Simulation summary

tetragonal AuAgTa2Zr2 in P4mm, no. 99
functional: EAM (force field)
remark: doubtful: it relaxed to a cell whose proportions differ from the given one's by over 8%
volume of the unit cell (6 atoms): 118.1 Å³
volume per atom: 19.68 Å³